First-principles data

| Formula | Space group | Theory | Result |
|---|---|---|---|
| Nb<sub>2</sub>AlC MAX phase | P6<sub>3</sub>/mmc | PBEsol | volume of the unit cell 114.5 Å³; number of atoms in the cell 8 |
| hexagonal Zn<sub>2</sub>In<sub>2</sub>O<sub>5</sub> | P6<sub>3</sub>/mmc | PBEsol+D3 | volume of the unit cell 232.5 Å³; number of atoms in the cell 18 |
| cubic BaZrO3 | Pm-3m | PBE | volume of the unit cell 76.01 Å³; number of formula units Z 1 |
| CaGa2O4 | Pna21 | HSE06+D3 | volume of the unit cell 712.9 Å³; number of atoms in the cell 56 |
| hcp Ni | P63/mmc | PBE | volume of the unit cell 21.82 Å³; number of atoms in the cell 2 |
| Ti2VC3 | Immm | r2SCAN | volume of the unit cell 116.2 Å³; number of formula units Z 2 |
| Nb2VB4 | Immm | r2SCAN | volume of the unit cell (14 atoms) 138.6 Å³ |
| Y2CoGe2 | C2/m | r2SCAN | volume of the unit cell (20 atoms) 396.4 Å³; volume per atom 19.82 Å³ |
| hexagonal MoCrGaC | P-6m2 | r2SCAN | volume of the unit cell 100.1 Å³; number of formula units Z 2 |
| orthorhombic Ni<sub>3</sub>GeS<sub>4</sub> | Fmm2 | PET-OMat-S (machine-learned potential) | volume of the unit cell (32 atoms) 546.1 Å³ |
| trigonal CsRb<sub>3</sub>WSeO<sub>6</sub> | P3 | PET-OMat-S+D3(BJ) (machine-learned potential) | volume of the unit cell (Z = 1) 290.7 Å³ |
| orthorhombic Fr<sub>2</sub>As<sub>2</sub>P | Fmmm | r2SCAN+rVV10 | volume of the unit cell (Z = 8) 1582 Å³ |